At the r2SCAN level, tetragonal YZnAsO (P4/nmm) shows a constant-volume heat capacity (Cv, 50 K) of 25.2 J/(mol K), a constant-volume heat capacity (Cv, 100 K) of 54.0 J/(mol K), a constant-volume heat capacity (Cv, 200 K) of 79.6 J/(mol K), a constant-volume heat capacity (Cv, 298 K) of 88.8 J/(mol K), a constant-volume heat capacity (Cv, 600 K) of 96.8 J/(mol K) and a constant-volume heat capacity (Cv, 1000 K) of 98.8 J/(mol K).